First-principles data

r2SCAN with HSE06 band edges gives Nb vacancy in Ba2GaNbO6 (Fm-3m) an unpaired electron number in the q = +3 state of 0.00, an unpaired electron number in the q = +1 state of 0.00, an unpaired electron number in the q = 0 state of 1, an unpaired electron number in the q = -2 state of 1 and an unpaired electron number in the q = -5 state of 0.00. r2SCAN with HSE06 band edges gives N on O's site in KNaSmTaO5 (P4/nmm) (site 2c at 0.25 0.25 0.96) an unpaired electron number in the q = +2 state of 1, an unpaired electron number in the q = +1 state of 0.00, an unpaired electron number in the q = 0 state of 1 and an unpaired electron number in the q = -1 state of 0.00. r2SCAN with HSE06 band edges gives a vanadium dopant on a magnesium site in orthorhombic MgSe2O5 (magnesium diselenite) (Pbcn) an unpaired electron number in the q = +2 state of 1, an unpaired electron number in the q = +1 state of 2, an unpaired electron number in the q = 0 state of 3 and an unpaired electron number in the q = -3 state of 4. r2SCAN with HSE06 band edges gives interstitial Nb in wolframite-type ScNbO4 (P2/c) an unpaired electron number in the q = +5 state of 0.00, an unpaired electron number in the q = +3 state of 0.00, an unpaired electron number in the q = +2 state of 1, an unpaired electron number in the q = +1 state of 0.00, an unpaired electron number in the q = 0 state of 1 and an unpaired electron number in the q = -1 state of 0.00.